DFT results

r2SCAN run on NaHF2 (space group Pnnm) finished: energy separation between the two highest valence bands = 0.00 eV
r2SCAN run on CaRhGe2 (space group Immm, no. 71) finished: first-neighbor distance r(Ge–Ge) = 2.46 Å, nearest-neighbour bond length d(Rh–Ge) = 2.47 Å, nearest-neighbour bond length d(Ca–Ge) = 2.99 Å
r2SCAN with HSE06 band edges run on KHfS2F (space group P21/m, no. 11), hafnium antisite on the potassium site finished: number of unpaired electrons (q = +3) = 0.00, number of unpaired electrons (q = +2) = 1, number of unpaired electrons (q = +1) = 0.00
r2SCAN run on TiNb2Mo6 (space group P-1) finished: Fermi-level density of states = 0.60 per eV per atom
PBEsol run on Na3TiCo2O6 (space group C2/m, no. 12) (remark: doubtful) finished: E_f = -1.77 eV per atom
PBEsol run on MgFe2TaO6 (space group R3, no. 146) (remark: not the ground state) finished: E_f = -2.03 eV per atom
r2SCAN run on Sc2GaTe (space group Cmcm, no. 63) finished: K_0 = 68 GPa
r2SCAN+rVV10 run on BiInS2 (space group P2) finished: CIELAB lightness L* = 66, CIE a* = 2, b* (CIELAB color) = 4, chroma C* = 5
r2SCAN+U run on Ba2PuO2(AsO4)2 (space group C2/m, no. 12) finished: calculated VBM–CBM gap = 2.19 eV
WC run on MgPb4Se5 (space group C2/m, no. 12), (010) face, d_slab = 8.4 Å finished: E_vac − E_VBM = 4.81 eV
r2SCAN+rVV10 run on tetragonal Ba3In2O6(001) with a cubic VN(100) overlayer finished: closest atomic contact across the interface = 1.88 Å, interface dipole (ID) = 1.31 eV
HSE06+D3 run on matlockite-type BaClF (space group P4/nmm) finished: θ_D = 253 K
r2SCAN run on La2Pt3Si (space group Pmm2, no. 25) finished: average Bader volume of La = 20.7 Å3, average Bader volume of Pt = 25.7 Å3, average Bader volume of Si = 15.8 Å3
r2SCAN run on LaSc2Mg3 (space group P4/mmm) finished: mean atomic spin moment of lanthanum including its induced spin density = 0.20 μ_B, mean atomic spin moment of scandium including its induced spin density = 0.37 μ_B
r2SCAN+rVV10 run on Ni(IO3)2·4H2O (space group P21/c, no. 14) finished: nickel site moment = 1.68 μ_B
optB86b-vdW run on Nb2Ru5Ir (space group Amm2, no. 38) finished: density of states within about 0.2 eV of the Fermi energy = 1.292 states/eV per atom
r2SCAN run on ZrPdB (space group Cmcm) finished: density = 8.45 g/cc, ΔE vs. competing phases = 19 meV atom⁻¹, cohesive energy = 6.24 eV per atom, total density of states (TDOS) at E_F = 0.26 per eV per atom
r2SCAN+rVV10 with HSE06 band edges run on CaLaAgTe3 (space group P21/m, no. 11), magnesium dopant on a lanthanum site finished: acceptor ionization energy (0/-) = 0.03 eV, (0/-) charge transition level below the CBM = 1.22 eV
HSE06 run on Pb2CdS3 (space group P3m1, no. 156) finished: calculated VBM–CBM gap = 1.48 eV
r2SCAN run on Ti2CoIr (space group P4/mmm, no. 123) (remark: metallic, and in good metals electrons carry most of the heat) finished: bulk-to-shear modulus ratio = 2.02, compressional wave velocity = 5.76 km s⁻¹, v_t = 3.15 km s⁻¹, average sound speed v_avg = 3.51 km s⁻¹, θ_D = 433 K, minimum lattice contribution to the thermal conductivity = 1.1 W/(m K)
r2SCAN+rVV10 run on C3H3N7O3 (space group P-1, no. 2) finished: elastic shear modulus = 8.7 GPa, E = 22.2 GPa, Poisson ratio (ν) = 0.28, density = 1.84 g/cc, incompressibility K = 15.3 GPa, A^U = 5.4
sX-LDA run on A15 Nb3Pt (space group Pm-3n) finished: calculated VBM–CBM gap = 0.00 eV; vs measured: band gap = 0 eV (A15, a metal, no gap)
r2SCAN + SOC run on As2Se2S (space group C2/m, no. 12) (remark: The undoped crystal's own electrons and holes change the coefficient by 10 μV/K or more up to 10¹⁸ per cm³ at 600 K and up to 10¹⁹ at 900 K, and the second set's often at heavier doping and lower temperature too. Those values, of which some even have their sign reversed, hang on the gap, and on giving electrons and holes the same relaxation time. r2SCAN usually makes a gap too narrow. HSE06 gives these bands a gap of 1.08 eV) finished: intrinsic carrier density at 600 K = 4.4e+16 per cm³, intrinsic carrier density at 900 K = 1.2e+18 per cm³
HSE06 run on rock-salt magnesium oxide, lithium dopant on a magnesium site paired with a boron dopant on a magnesium site finished: total spin moment for q = +1 = 1 μ_B, total spin moment for q = 0 = 0 μ_B, total spin moment for q = -1 = 1 μ_B
r2SCAN run on Ca2NiCu (space group P21/m, no. 11) finished: volume = 22.5 A^3/atom
r2SCAN run on hexagonal perovskite Ba3NiIr2O9, (0001) face, terminated by half a layer of Ni over BaO3 finished: direction-averaged surface stress (tensile positive) = -0.6 N/m
r2SCAN + SOC run on PdB2O4 (space group I-42d, no. 122), holes in the valence band (remark: The undoped crystal's own electrons and holes change the coefficient by 10 μV/K or more up to 10¹⁹ per cm³ at 900 K, and the second set's often at heavier doping and lower temperature too. Those values hang on the gap, and on giving electrons and holes the same relaxation time. r2SCAN usually makes a gap too narrow. HSE06 gives these bands a gap of 2.92 eV; The holes are so heavy that they may hop rather than move in bands, which the calculation assumes) finished: largest ratio of power factor to scattering time at 300 K = 6.6 ×10¹⁰ W/(m K² s), largest ratio of power factor to scattering time at 600 K = 7.2 ×10¹⁰ W/(m K² s), largest ratio of power factor to scattering time at 900 K = 7.2 ×10¹⁰ W/(m K² s)
r2SCAN+rVV10 run on Ta2WSeS5 (space group Cm, no. 8) finished: absorption cross section per unit volume of a small sphere in water from 400 to 700 nm = 2.8 μm²/μm³, absorption cross section per unit volume of a small sphere in water from 700 to 1350 nm = 8.6 μm²/μm³
r2SCAN+rVV10 with HSE06 band edges run on perovskite LaLuO3(100) deposited on cubic BaSnO3(110) finished: hole barrier from LaLuO3 into BaSnO3 = 0.316 eV, electron barrier from BaSnO3 into LaLuO3 = 4.29 eV
r2SCAN with HSE06 band edges run on Mg3WN4 (space group Pmn21, no. 31), tungsten vacancy (remark: further charges may be stable) finished: (4-/5-) charge transition level above the VBM = 4.50 eV, (4-/5-) charge transition level below the CBM = 0.33 eV
HSEsol run on Li2GaVO4 (space group I-4, no. 82) finished: lowest zone-center optical phonon frequency (negative if imaginary) = 209.9 cm^-1
r2SCAN run on Ta5Pd2 (space group I4/mmm, no. 139) finished: average interband ε₂ between 800 and 2500 nm = 41